Calculated properties

formula, space group, theory, remark, result, experiment
orthorhombic FeNaK2O3, "Cmme, no. 67", DFT-HSE06, -, electronic dielectric constant 3.00; index of refraction (n) 1.73; Δn 0.048; R (below Eg) 0.072; electronic dipole polarizability 10.9 Å³ per formula unit, -
cubic SnCo4Se8, "F-43m, no. 216", DFT-r2SCAN, -, electronic dielectric constant 17.8; ionic contribution to the dielectric constant 0.57; index of refraction (n) 4.22; Δn 0.000; R (below Eg) 0.381; electronic dipole polarizability 55.1 Å³ per formula unit, -
tetragonal BaS3, "P-421m, no. 113", r2SCAN and r2SCAN+rVV10, -, electronic dielectric constant 5.61; ionic contribution to the dielectric constant 5.53; index of refraction (n) 2.37; Δn 0.151; R (below Eg) 0.165; electronic dipole polarizability 14.2 Å³ per formula unit, -
triclinic V3NiO8, "P1, no. 1", DFT-HSE06, -, electronic dielectric constant 5.62; index of refraction (n) 2.37; Δn 0.300; R (below Eg) 0.165; electronic dipole polarizability 19.8 Å³ per formula unit, -
tetragonal In2S3, "I41md, no. 109", r2SCAN and r2SCAN+rVV10, -, electronic dielectric constant 4.44; ionic contribution to the dielectric constant 2.97; index of refraction (n) 2.11; Δn 0.033; R (below Eg) 0.127; electronic dipole polarizability 19.0 Å³ per formula unit, "In2S3 (β, I41/amd): electronic permittivity = 6.5 (300 K, n-type); In2S3 (γ, P-3m1): refractive index = 3.06 (300 K, As-doped)"
monoclinic TaLi3O4, "P2/c, no. 13", DFT-r2SCAN, -, electronic dielectric constant 3.58; ionic contribution to the dielectric constant 14.4; index of refraction (n) 1.89; Δn 0.164; R (below Eg) 0.095; electronic dipole polarizability 8.22 Å³ per formula unit, -
hexagonal RbGe3TaO9, "P-6c2, no. 188", DFT-r2SCAN, -, electronic dielectric constant 3.02; ionic contribution to the dielectric constant 5.99; index of refraction (n) 1.74; Δn 0.074; R (below Eg) 0.073; electronic dipole polarizability 21.2 Å³ per formula unit, -
WTeSe, P-6m2, DFT-HSE06, -, electronic dielectric constant 12.9; index of refraction (n) 3.59; Δn 1.340; R (below Eg) 0.319; electronic dipole polarizability 13.2 Å³ per formula unit, -
olivine Mn2GeO4, -, DFT-HSE06, -, electronic dielectric constant 3.52; index of refraction (n) 1.88; Δn 0.082; R (below Eg) 0.093; electronic dipole polarizability 9.33 Å³ per formula unit, "Mn2GeO4 (high-pressure form, orthorhombic, Pbam): refractive index = 2.04 (mean index)"
Sm3TaO7, Cmcm, DFT-r2SCAN, has imaginary modes, electronic dielectric constant 4.37; index of refraction (n) 2.09; Δn 0.038; R (below Eg) 0.125; electronic dipole polarizability 19.4 Å³ per formula unit; highest polar LO phonon frequency 699 cm-1, -
orthorhombic BaB2S6, "Cmce, no. 64", DFT-r2SCAN, -, electronic dielectric constant 4.80; ionic contribution to the dielectric constant 5.30; index of refraction (n) 2.19; Δn 0.257; R (below Eg) 0.139; electronic dipole polarizability 25.8 Å³ per formula unit, -
orthorhombic ZnCaO2, "Pna21, no. 33", DFT-HSE06, -, electronic dielectric constant 3.28; index of refraction (n) 1.81; Δn 0.025; R (below Eg) 0.083; electronic dipole polarizability 5.83 Å³ per formula unit, -